Computed values

Ba₅Ru₂O₁₀ (#194)
functional: r²SCAN
total magnetic moment: 0.00 μB per formula unit

alpha-Ga2O3 (R-3c)
functional: r²SCAN+U
total magnetic moment: 0.00 μB per formula unit

Hf2TlB3 (P-3m1)
functional: r²SCAN
total magnetic moment: 0.00 μB per formula unit

TlSr₂BiS₄ (#11)
functional: r²SCAN+rVV10
total magnetic moment: 0.00 μB per formula unit

AgMgSiTe₃ (#12)
functional: r²SCAN+rVV10
total magnetic moment: 0.00 μB per formula unit

ZrTiSe₄ (#10)
functional: r²SCAN+D4
total magnetic moment: 0.00 μB per formula unit

Pd4Cu (I4/mmm)
functional: PBEsol
total magnetic moment: 0.00 μB per formula unit

GaAl₃N₄ (#63)
functional: HSE06
total magnetic moment: 0.00 μB per formula unit